When TiNb2C2 (P-3m1) is calculated with DFT (r2SCAN), the unit cell volume (Z = 1) is 63.10 Å³.
We ran r2SCAN+rVV10 on CsTl3Br4 (R-3m) and found that its cell volume (hexagonal axes, Z = 3) is 789.1 Å³.